First-principles data

hybrid DFT (HSE06) gives a random alloy of Cd0.5Zn0.5GeP2 in I-42d, no. 122 a separation between the VBM and the conduction-band edge close to wave vector (0.14, 0, 1) of 1.96 eV.
hybrid DFT (HSE06) predicts that a random alloy of Ga0.364Al0.636As in F-43m, no. 216 has a band gap from the valence band maximum to the conduction band edge at L of 2.34 eV.
hybrid DFT (HSE06) predicts that a random alloy of BiSbTe3 in R-3m, no. 166 has a separation between the VBM and the conduction-band edge close to wave vector (0, 0.07, 1.04) of 0.79 eV, an energy gap to the conduction band edge at the zone-boundary point k = (0.5, 0, 0.5) of 0.90 eV, a separation between the VBM and the conduction-band edge close to wave vector (0.07, 0.07, 0) of 0.90 eV and a separation between the VBM and the conduction-band edge close to wave vector (0.23, 0, 0.8) of 1.00 eV.
hybrid DFT (HSE06) predicts that a random alloy of WS1.273Te0.727 in R3m, no. 160 has a separation between the VBM and the conduction-band edge close to wave vector (0.33, 0.33, 0.5) of 1.65 eV and a separation between the VBM and the conduction-band edge close to wave vector (0.33, 0.33, 0) of 1.68 eV.
hybrid DFT (HSE06) gives a random alloy of BaSn0.5Zr0.5(PO4)2 in C2/m, no. 12 an energy gap to the conduction band edge at the zone-boundary point k = (0, 0, 0.5) of 6.33 eV and a separation between the VBM and the conduction-band edge close to wave vector (0.28, 0, −0.18) of 6.39 eV.
hybrid DFT (HSE06) predicts that a random alloy of Ge0.938Zn0.062Se in Pnma, no. 62 has a separation between the VBM and the conduction-band edge close to wave vector (0, 0.38, 0) of 1.54 eV and a separation between the VBM and the conduction-band edge close to wave vector (0, 0.31, 0.23) of 1.67 eV.
hybrid DFT (HSE06) gives a random alloy of Cd0.375Zn0.625GeP2 in I-42d, no. 122 an energy gap to the conduction band edge at the zone-boundary point k = (0.5, 0.5, 0) of 1.94 eV.